Calculated properties

Formula  Symmetry  Theory  Reflectance at a wavelength of 450 nm [%]  Reflectance at a wavelength of 550 nm [%]  Reflectance at a wavelength of 633 nm [%]  Reflectance at a wavelength of 650 nm [%]
Hf$_6$RuSi$_2$  #189  r²SCAN  51  50  54  55
CoPt$_4$  #139  r²SCAN  66  72  74  74
Ni$_8$Bi$_8$SI  #75  r²SCAN  45  45  46  46
TiNbP$_2$  #164  r²SCAN  47  51  52  53
MgInSn$_4$  #14  r²SCAN  83  83  83  84
Hf2NiAl3  P63/mmc  r²SCAN  50  52  51  51
AgZn$_8$  #139  r²SCAN  81  89  90  90
LaRhIrAl5  Imm2  r²SCAN  50  51  55  56
Sc$_4$RhZn  #216  r²SCAN  48  61  56  55
Ti$_4$CrPd$_3$  #123  r²SCAN  47  49  55  56
ZrWFe$_4$  #216  r²SCAN  59  60  60  61
SrIrPtAl$_5$  #44  r²SCAN  48  51  62  63
BaLa$_2$Zn$_3$  #123  r²SCAN  61  63  59  59
Sc$_2$GeAs  #63  r²SCAN  43  45  40  40
CaYNi8C2  P6/mmm  r²SCAN  53  56  57  57
Co$_2$RhGa$_4$  #139  r²SCAN  49  52  54  54
Rh$_8$In  #139  r²SCAN  72  74  75  76
ordered RhSn$_{0.25}$Si$_{0.75}$  #6  r²SCAN  48  48  47  46
La2Ag2GeSi  P3m1  r²SCAN  45  46  53  55
ordered Sr$_{1.5}$Ca$_{0.5}$Sb  #71  r²SCAN+rVV10  42  31  27  26
Ba$_2$PdAuBi$_2$  #187  r²SCAN+rVV10  39  45  49  49
Ca2Rh2As  Fdd2  r²SCAN  45  43  47  47
Sr$_5$Pd$_2$Ag  #140  r²SCAN  48  58  59  60
Rb$_3$CoAg$_2$H$_9$  #166  r²SCAN  18  12  13  14
YMg$_4$Cu  #51  r²SCAN  67  73  73  72
BaCu$_5$AgP$_2$  #123  r²SCAN  36  46  45  43
Sc$_3$Rh$_4$Ga  #166  r²SCAN  36  44  51  53
CaV$_2$Ir$_2$  #139  r²SCAN  40  48  48  47
Y3Ir5B2  P4/mbm  r²SCAN  45  54  58  57
HfPt9Sn2  P4/mmm  r²SCAN  59  61  58  56
Y$_2$Au$_2$Zn$_3$  #12  r²SCAN  53  59  65  66
Sc$_4$Ru$_3$Au  #123  r²SCAN  38  44  54  55